Simulation summary

1. Ba3Co4Si16 (I4/mmm): DFT-r2SCAN mean atoms-in-molecules (AIM) basin volume for Ba 22.6 Å^3, mean atoms-in-molecules (AIM) basin volume for Co 14.6 Å^3, mean atoms-in-molecules (AIM) basin volume for Si 16.8 Å^3
2. rhombohedral FePd₃ (R3̄m): DFT-r2SCAN mean atoms-in-molecules (AIM) basin volume for Fe 11.2 Å^3, mean atoms-in-molecules (AIM) basin volume for Pd 15.5 Å^3
3. rock-salt NdBi: r2SCAN+rVV10 mean atoms-in-molecules (AIM) basin volume for Nd 22.7 Å^3, mean atoms-in-molecules (AIM) basin volume for Bi 45.0 Å^3
4. MoCr2 (Cmcm): DFT-r2SCAN mean atoms-in-molecules (AIM) basin volume for Mo 16.6 Å^3, mean atoms-in-molecules (AIM) basin volume for Cr 12.1 Å^3
5. monoclinic PbHg₂O₄ (C2/m): DFT-r2SCAN mean atoms-in-molecules (AIM) basin volume for Pb 14.5 Å^3, mean atoms-in-molecules (AIM) basin volume for Hg 20.4 Å^3, mean atoms-in-molecules (AIM) basin volume for O 13.6 Å^3
6. Na4CoAuO5 (Cmcm): r2SCAN+U mean atoms-in-molecules (AIM) basin volume for Na 8.5 Å^3, mean atoms-in-molecules (AIM) basin volume for Co 9.3 Å^3, mean atoms-in-molecules (AIM) basin volume for Au 20.8 Å^3, mean atoms-in-molecules (AIM) basin volume for O 15.6 Å^3
7. tetragonal Sr₃SnSe₄ (P4/mmm): r2SCAN+rVV10 mean atoms-in-molecules (AIM) basin volume for Sr 19.3 Å^3, mean atoms-in-molecules (AIM) basin volume for Sn 25.4 Å^3, mean atoms-in-molecules (AIM) basin volume for Se 38.4 Å^3
8. Ag2Au3Sb (Cmmm): DFT-r2SCAN mean atoms-in-molecules (AIM) basin volume for Ag 16.2 Å^3, mean atoms-in-molecules (AIM) basin volume for Au 19.9 Å^3, mean atoms-in-molecules (AIM) basin volume for Sb 20.2 Å^3
9. orthorhombic MgPd₂Sb₂ (Pmmn): DFT-r2SCAN mean atoms-in-molecules (AIM) basin volume for Mg 6.3 Å^3, mean atoms-in-molecules (AIM) basin volume for Pd 21.9 Å^3, mean atoms-in-molecules (AIM) basin volume for Sb 26.0 Å^3
10. orthorhombic Cu₃Au₂Al (Cmmm): DFT-r2SCAN mean atoms-in-molecules (AIM) basin volume for Cu 12.9 Å^3, mean atoms-in-molecules (AIM) basin volume for Au 18.7 Å^3, mean atoms-in-molecules (AIM) basin volume for Al 8.2 Å^3
11. monoclinic CrNi₅Ir₆ (C2/m): DFT-r2SCAN mean atoms-in-molecules (AIM) basin volume for Cr 8.7 Å^3, mean atoms-in-molecules (AIM) basin volume for Ni 9.6 Å^3, mean atoms-in-molecules (AIM) basin volume for Ir 15.7 Å^3
12. rhombohedral IrPt₂Au (R3̄m): DFT-r2SCAN mean atoms-in-molecules (AIM) basin volume for Ir 14.7 Å^3, mean atoms-in-molecules (AIM) basin volume for Pt 15.6 Å^3, mean atoms-in-molecules (AIM) basin volume for Au 16.1 Å^3
13. monoclinic Ag₂AuSn₄ (C2/m): DFT-r2SCAN mean atoms-in-molecules (AIM) basin volume for Ag 19.3 Å^3, mean atoms-in-molecules (AIM) basin volume for Au 24.6 Å^3, mean atoms-in-molecules (AIM) basin volume for Sn 25.2 Å^3
14. Pd8BiP2 (C2/m): DFT-r2SCAN mean atoms-in-molecules (AIM) basin volume for Pd 16.2 Å^3, mean atoms-in-molecules (AIM) basin volume for Bi 19.9 Å^3, mean atoms-in-molecules (AIM) basin volume for P 12.2 Å^3
15. NbV2As3 (Pmc21): DFT-r2SCAN mean atoms-in-molecules (AIM) basin volume for Nb 14.5 Å^3, mean atoms-in-molecules (AIM) basin volume for V 11.0 Å^3, mean atoms-in-molecules (AIM) basin volume for As 20.7 Å^3
16. monoclinic K₃RhCl₆ (P2₁/c): r2SCAN+rVV10 mean atoms-in-molecules (AIM) basin volume for K 20.7 Å^3, mean atoms-in-molecules (AIM) basin volume for Rh 13.3 Å^3, mean atoms-in-molecules (AIM) basin volume for Cl 29.8 Å^3
17. tetragonal SbF₅ (I4/m): r2SCAN+rVV10 mean atoms-in-molecules (AIM) basin volume for Sb 8.4 Å^3, mean atoms-in-molecules (AIM) basin volume for F 14.2 Å^3
18. rhombohedral Cs₂Mn₃InF₁₂ (R3̄m): r2SCAN+U mean atoms-in-molecules (AIM) basin volume for Cs 40.8 Å^3, mean atoms-in-molecules (AIM) basin volume for Mn 8.8 Å^3, mean atoms-in-molecules (AIM) basin volume for In 11.2 Å^3, mean atoms-in-molecules (AIM) basin volume for F 16.0 Å^3
19. orthorhombic LaPtIn₂ (Cmcm): DFT-r2SCAN mean atoms-in-molecules (AIM) basin volume for La 23.6 Å^3, mean atoms-in-molecules (AIM) basin volume for Pt 27.3 Å^3, mean atoms-in-molecules (AIM) basin volume for In 24.4 Å^3
20. orthorhombic Zr₂CuSi₄ (Cmcm): DFT-r2SCAN mean atoms-in-molecules (AIM) basin volume for Zr 13.7 Å^3, mean atoms-in-molecules (AIM) basin volume for Cu 12.4 Å^3, mean atoms-in-molecules (AIM) basin volume for Si 18.0 Å^3
21. monoclinic CaLa₂I₆ (C2/m): r2SCAN+rVV10 mean atoms-in-molecules (AIM) basin volume for Ca 14.4 Å^3, mean atoms-in-molecules (AIM) basin volume for La 26.6 Å^3, mean atoms-in-molecules (AIM) basin volume for I 49.8 Å^3
22. C12H14AgN3O3S (Pc): r2SCAN+rVV10 mean atoms-in-molecules (AIM) basin volume for Ag 22.0 Å^3, mean atoms-in-molecules (AIM) basin volume for C 9.6 Å^3, mean atoms-in-molecules (AIM) basin volume for O 17.5 Å^3, mean atoms-in-molecules (AIM) basin volume for N 13.1 Å^3, mean atoms-in-molecules (AIM) basin volume for H 5.8 Å^3, mean atoms-in-molecules (AIM) basin volume for S 5.0 Å^3
23. Hg3OsF6 (C2/m): r2SCAN+rVV10 mean atoms-in-molecules (AIM) basin volume for Hg 22.4 Å^3, mean atoms-in-molecules (AIM) basin volume for Os 10.4 Å^3, mean atoms-in-molecules (AIM) basin volume for F 14.0 Å^3
24. cubic Ta₆NiRh (Pm3̄): DFT-r2SCAN mean atoms-in-molecules (AIM) basin volume for Ta 16.1 Å^3, mean atoms-in-molecules (AIM) basin volume for Ni 15.9 Å^3, mean atoms-in-molecules (AIM) basin volume for Rh 20.3 Å^3